Computed values

SnZnLi2S4 [I-42m, #121]; PBEsol; unit cell volume (Z = 2): 332.1 Å³; volume per atom: 20.76 Å³